[LAK] CaPdAlSi2 (I-4m2): E_f = -0.53 eV per atom
[r2SCAN with HSE06 band edges] xenotime YPO4 (I41/amd), interstitial O: number of unpaired electrons (q = +1) = 1, number of unpaired electrons (q = 0) = 0.00, number of unpaired electrons (q = -1) = 1, number of unpaired electrons (q = -2) = 0.00
[r²SCAN] hcp Hf (P63/mmc): temperature coefficient of resistance (TCR) at 300 K = 0.35 % per K, ρ(77 K) = 5.7 μΩ-cm, ρ_wire (8 nm, 300 K, best of three axes) = 44 μΩ-cm, current-weighted carrier mean free path ℓ (300 K) = 5.3 nm, Drude relaxation time at 300 K = 9.4 fs, electronic contribution to the thermal conductivity at 300 K (Wiedemann–Franz law) = 26 W/m-K
[HSE03] (110) Nb2Sn3 surface (Cmce), 11.2-Å-thick slab: theoretical band-gap energy = 0.00 eV
[r²SCAN] IrVO3 (P-31m) (remark: the magnetic order is undecided): net magnetization = 0.10 Bohr magnetons per atom
[GGA-PBEsol] SnCdS2 (R-3m): frequency of the lowest Γ-point optical mode (negative values denote imaginary frequencies) = 69.81 1/cm
[r2SCAN+U+rVV10] Rb2MoI2Cl4 (I4/mmm): site-averaged Mo spin moment (incl. induced contributions) = 2 μ_B
[r2SCAN+rVV10] (001) Cs2HfO3 surface (Cmce): surface energy per unit area = 0.35 J m-2